First-principles data

At the r²SCAN level, Sr3BaO4 (No. 65) shows a thermal pressure coefficient along the a axis at 300 K of 3.3 MPa/K, a thermal pressure slope ∂P_th/∂T along b at 300 K of 3.5 MPa/K and a thermal pressure coefficient along the c axis at 300 K of 3.5 MPa/K.